First-principles data

r2SCAN+rVV10 with HSE06 band edges run on monoclinic C10H14N8O4S2 [P21/c], H-site vacancy, Wyckoff position 4e at (0.43, 0.11, 0.42) finished: number of unpaired electrons (q = +1) = 0.00, number of unpaired electrons (q = 0) = 1, number of unpaired electrons (q = -1) = 0.00